Simulation summary

At the r2SCAN+rVV10 level, CuGaI3Br [P1] shows a calculated band gap of 2.03 eV.
At the HSE06 level, TiNb2Ni2Ru [I4/mmm] shows a density of states within about 0.4 eV of the Fermi level of 0.570 states/eV per atom and a highest zone-centre vibration of the computed cell of 352.4 cm⁻¹.
At the r2SCAN level, Ba2PuO2(AsO4)2 [C2/m] shows a magnetisation of 0.093 T.
According to r2SCAN, CaLa2Ru [C2/m] has a calculated band gap of 0.00 eV.
According to r2SCAN+U, RaFeTeO6 [P312] has a mean spins with what they induce (Fe) of 4 μB.
According to PBEsol, Sr2UP2O10 [C2/m] has a hole mass (harmonic mean over directions) of 2.901 m_e.
According to optB86b-vdW, titanite-type CaSi2O5 [C2/c] has an isotropic shear modulus of 60.7 GPa, an isotropic Young's modulus of 163 GPa, an isotropic Poisson's ratio of 0.340, an elastic constant C11 of 260 GPa, an elastic constant C12 of 86.5 GPa and an elastic constant C13 of 90.3 GPa.
According to a dielectric-dependent hybrid with spin–orbit coupling, the interface of Bi0.5Y0.5LuO3 with SrZrO3, strained to Bi0.5Y0.5LuO3 (001) has a hole barrier from the first layer into the second of 1.359 eV, a calculated first layer's gap of 4.124 eV and a calculated second layer's gap of 5.924 eV.
According to r2SCAN shifted to the HSE06 gap, LiAgRuCl6 [P-31c] has a calculated onset above band gap of 0.09 eV, an onset of direct absorption at 10 per μm of 1.46 eV, a direct absorption at 589 nm of 8.4 per μm and an efficiency of an ideal solar cell 0.5 μm thick by direct absorption of 30.2 %.
According to r2SCAN+rVV10, CsKGeS3 [C2/m] has a net magnetic moment of 0.00 μB per atom.
According to r2SCAN+U+rVV10, Mn(SO4)2 [C2/m] has a mean electron effective mass of 16.00 electron masses.
According to r2SCAN, a (201)-oriented La2Te4O11 surface [C2/c] (O-terminated, with Te beneath) has a tensile surface stress averaged over directions of 0.0 N/m.
At the r2SCAN+rVV10 level, Nb2SiTe4 [P2/m] shows a resistivity times mean free path along worst axis of 617 ×10⁻¹⁶ Ω m².
At the r2SCAN+rVV10 level, Br at the S position (BrS) (site 2 of 3) in Y3CuSiS7 [P63] (1 of 14 replaced) (remark: doubtful: it includes the strain energy of another functional's geometry) shows a substitution energy of 1.79 eV.
At the r2SCAN level, GaTi2V2S8 [Imm2] shows a log moment slope with log volume of 0.24 and a hydrostatic bulk modulus of 70.2 GPa.
According to r2SCAN, WMn2B [Cmcm] has a resistivity times mean free path along worst axis of 30.0 ×10⁻¹⁶ Ω m².
At the vdW-DF2 level, Ni3Se [Cmcm] (at the lattice parameters of Pd3Se) shows a calculated band gap of 0.00 eV.
According to HSE06, Sr3NbSn2O9 [P-3m1] (remark: doubtful: a missing or small moment may come from starting with too little spin, or none) has a calculated band gap of 0.00 eV.
At the HSE06 level, a Be–P defect pair (BeSi–PC) in 4H-SiC shows a binding energy (positive if they attract) (Be_Si(0) + P_C(+1) → Be_Si–P_C(+1)) of 1.17 eV, a binding energy (positive if they attract) (Be_Si(-1) + P_C(+1) → Be_Si–P_C(0)) of 1.38 eV and a binding energy (positive if they attract) (Be_Si(-2) + P_C(+1) → Be_Si–P_C(-1)) of 1.83 eV.
At the r2SCAN+rVV10 and r2SCAN level, MgHg3S4 [P-43m] shows an electron Frohlich coupling of 0.655, an electron polaron binding of 15 meV, an electron polaron mass of 0.11 m_e, a hole Frohlich coupling of 1.92, a hole polaron binding of 45 meV and a hole polaron mass of 1.5 m_e.
According to r2SCAN, BaPaO3 [Pm-3m] has a bulk over shear modulus of 2.24, a longitudinal sound speed of 5.10 km/s, a transverse sound speed of 2.70 km/s, a mean sound speed of 3.02 km/s, a Debye temperature of 342 K and a minimum lattice thermal conductivity of 0.85 W/(m K).
According to r2SCAN, the (010) surface of Zr3RhS [Cmcm] has a surface energy of 1.44 J/m².
At the r2SCAN+rVV10 level, CrTa2Se6 [C2/m] shows a states at Fermi level with spin-orbit coupling of 0.28 per eV per atom.
At the PBEsol level, La6LuScO2 [Fm-3m] (-1% (001) biaxial strain) shows a lowest optical phonon at the zone centre (negative if imaginary) of 47.38 cm⁻¹.